tetragonal NaHF2 (sodium hydrogen fluoride) in No. 140 by GW (G₀W₀@PBE) → calculated band gap 11.39 eV
eta-AuSn4 in Ccce, (001) surface, 6.6 Å film by PBE → work function 4.03 eV
tetragonal AlPtTi2 in No. 139 by EAM (force field) (remark: doubtful: it relaxed to a cell whose proportions differ from the given one's by over 8%) → bulk modulus 123 GPa
Cu2SnSiO4 in P-3m1 by SevenNet-l3i5 (machine-learned potential) → lowest optical phonon at the zone centre (negative if imaginary) 50.70 cm⁻¹
1T-HfS2 in P-3m1, sheet, 4 layers by PET-OMat-S+D3(BJ) (machine-learned potential) → cleavage energy 0.43 J/m²
trigonal Al3GaSb4 in No. 156 by PBEsol → lowest optical phonon at the zone centre (negative if imaginary) 37.97 cm⁻¹, mean lattice thermal conductivity at 300 K 24.31 W/(m K), lattice thermal conductivity across the c axis at 300 K 26.32 W/(m K), lattice thermal conductivity along the c axis at 300 K 20.28 W/(m K), mean lattice thermal conductivity at 300 K with a single isotope of each element 24.71 W/(m K)
trigonal MoVCSi in No. 156 by PBEsol (remark: without LO-TO splitting) → highest zone-center phonon frequency 653 cm⁻¹
cubic BAs in F-43m, +2.4% biaxial strain in the (111) plane by HSE06 → calculated smallest direct gap 3.834 eV [lab value: unstrained BAs (F-43m): smallest direct gap 4.12 eV (298 K, ellipsometry)]
monoclinic InTlCl2 in No. 11 by r2SCAN+rVV10 → density 5.59 g/cm³, cohesive energy 3.00 eV/atom
CrTe in F-43m by r²SCAN → largest atomic moment 3.74 μB, magnetisation 0.77 T, size of the spin polarisation at Fermi level 100 %, lead of parallel spins over the best other order 206 meV per magnetic atom [lab value: CrTe (NiAs type, P63/mmc): ordered moment 2.45 μB (for Cr), saturation magnetisation 0.31 T (293 K)]
monoclinic BiLaOSe2 in No. 11 by r2SCAN+rVV10 → volume 24.9 Å³ per atom
CuPtTe3 in R3m by optB86b-vdW → net magnetic moment 0.00 μB per atom
tetragonal ZnBa2F6 in No. 139 by PBE → density 5.29 g/cm³, energy above competing phases 28 meV/atom, cohesive energy 4.65 eV/atom
tetragonal IrScSi3 in No. 107 by PBEsol → lowest optical phonon at the zone centre (negative if imaginary) 96.67 cm⁻¹, resistivity from phonons at 300 K (in the basal plane) 40.04 μΩ cm, resistivity from phonons at 300 K (along c) 43.24 μΩ cm, electron-phonon coupling constant λ 0.549, electrons' mean free path at 300 K 5.251 nm
rhombohedral NbTaLi2O6 in No. 146, uniaxial strain ∥ [0001]: -2% by GLLB-SC (remark: doubtful) → hole mass (harmonic mean over directions) 2.882 m_e
rhombohedral Bi2Po3 in No. 166 by rev-vdW-DF2 → density 9.36 g/cm³, states at Fermi level 0.00 per eV per atom